Simulation summary

[r²SCAN+rVV10] C7H2F5NO (P21/c, No. 14): field gradient Vzz (O) = -13.4 ×10²¹ V/m², field gradient's asymmetry (O) = 0.58, quadrupole coupling size (O) = 8.31 MHz, highest NQR line (O) = 2.36 MHz, field gradient Vzz (N) = -5.59 ×10²¹ V/m², field gradient's asymmetry (N) = 0.44
[r²SCAN] Sc2Cu5Zn12 (R-3m): field gradient Vzz (Sc) = 0.28 ×10²¹ V/m², field gradient's asymmetry (Sc) = 0.00, quadrupole coupling size (Sc) = 1.47 MHz, highest NQR line (Sc) = 0.315 MHz